## tin silicide (Sn₃Si₅) (P1)
GFN1-xTB (tight binding) results
cell volume: 203.6 Å³
number of formula units Z: 1

## ordered AlP₀.₄Sb₀.₆ (I4̄m2)
r2SCAN results
unit cell volume: 511.6 Å³
number of atoms in the cell: 20

## cobalt silicide (Co₅Si₆) (Immm)
PET-OMat-S (machine-learned potential) results
cell volume (Z = 2): 248.4 Å³

## Al₅SiTe₄ (I4/m)
HSE06 results
unit-cell volume: 459.8 Å³
number of atoms in the cell: 20
volume per atom: 22.99 Å³

## lithium sulfide (LiS) (P1̄)
TM results
volume of the conventional unit cell (4 atoms): 69.04 Å³

## Ru-Cu compound Ru₆₃Cu (Fmm2)
PBEsol results
unit cell volume: 3405 Å³
number of atoms in the cell: 256

## TiSiO₄ (P321)
PBE results
unit cell volume (12 atoms): 231.7 Å³
volume per atom: 19.31 Å³

## cadmium tin arsenide (CdSnAs₂) (Pmm2)
PBEsol results
cell volume: 112.0 Å³
number of formula units Z: 1

## vanadium molybdenum oxide (VMoO₅) (P4/n)
r2SCAN+U+rVV10 results
conventional cell volume (Z = 2): 177.2 Å³

## InSbO₂ (P6₃/mmc)
PBEsol results
unit cell volume: 127.4 Å³
number of atoms in the cell: 8

## zirconium nickel silicide (ZrNi₇Si₈) (Cmmm)
PET-OMat-S (machine-learned potential) results
unit cell volume: 389.6 Å³
number of formula units Z: 2
volume per atom: 12.17 Å³

## Sc-Ru-Mg compound Sc₂RuMg₂ (I4/mmm)
PET-OMat-S (machine-learned potential) results
conventional cell volume (Z = 2): 208.7 Å³

## SnGe₁₂Si₃ (P3m1)
r2SCAN results
volume of the unit cell: 367.0 Å³
number of formula units Z: 1

## cubic ZrOS
PBEsol results
volume of the unit cell: 183.2 Å³
number of formula units Z: 4

## Zr-Zn compound Zr₃Zn (I4/mmm)
vdW-DF-C09 results
cell volume V (Z = 2): 157.8 Å³

## hafnium gallium nitride (Hf₆Ga₂N) (P3̄m1)
PBEsol results
unit cell volume (Z = 1): 159.2 Å³

## yttrium chromium oxide (YCrO₄) (I4₁/amd)
r2SCAN+U results
unit-cell volume: 316.1 Å³
number of atoms in the cell: 24

## MgSe (Pm-3n)
r2SCAN results
unit cell volume (12 atoms): 387.5 Å³
volume per atom: 32.29 Å³

## scandium titanium oxide (ScTi₃O₄) (Cmmm)
PBEsol results
unit cell volume: 155.9 Å³
number of formula units Z: 2

## BiWSbO₆ (C2)
r2SCAN results
cell volume (36 atoms): 508.7 Å³
volume per atom: 14.13 Å³

## ScGeSe₃ (Cmc2₁)
r2SCAN+rVV10 results
conventional cell volume: 479.7 Å³
number of atoms in the cell: 20

## Mo-Co-Pt compound Mo₂Co₅Pt (Amm2)
PBEsol results
unit cell volume (Z = 2): 188.9 Å³

## Cs₄OBrF (P2₁/m)
r2SCAN+rVV10 results
cell volume: 489.4 Å³
number of formula units Z: 2

## CaAgF3 (Pnma)
r2SCAN results
unit cell volume (20 atoms): 301.0 Å³
volume per atom: 15.05 Å³

## LuTe (P4/nmm)
HSE06 results
unit cell volume (Z = 2): 108.8 Å³

## titanium vanadium aluminum carbide (Ti₃V₃Al₂C₄) (P3m1)
r2SCAN results
volume of the unit cell: 141.0 Å³
number of atoms in the cell: 12

## CrZrN₂Cl (F222)
PBEsol results
unit cell volume: 298.1 Å³
number of formula units Z: 4

## Fe-Co-Pt compound FeCoPt (Imm2)
PBE results
unit cell volume (Z = 6): 234.2 Å³

## silver chromium sulfide (AgCrS₂) (R3m)
PBEsol results
volume of the unit cell (hexagonal axes): 209.0 Å³
number of atoms in the cell: 12
volume per atom: 17.42 Å³

## ordered BaHf₀.₅Zr₀.₅O₃ (P4/mmm)
MACE-MPA-0 (machine-learned potential) results
conventional cell volume: 151.4 Å³
number of atoms in the cell: 10

## MgZn3S4 (Pmn21)
PBEsol results
cell volume: 320.2 Å³
number of atoms in the cell: 16

## Pd8Sn3PbGe4 (Cm)
LDA results
unit cell volume (32 atoms): 550.3 Å³
volume per atom: 17.20 Å³